Calculated properties

Formula & Symmetry & Theory & Remark & Net magnetic moment [μB/formula unit] \\
\hline
CuFeS2 & I-42d & vdW-DF3-opt2 & in its own antiferromagnetic order & 0.00 \\
B2NaO6Rb2Sc & P-3m1 & HSE06 & - & 0.00 \\
GdVO4 & I41/amd & BEEF-vdW & - & 7.00 \\
Nb7O32Si8Ti & I-42m & HSE06 & - & 3.00 \\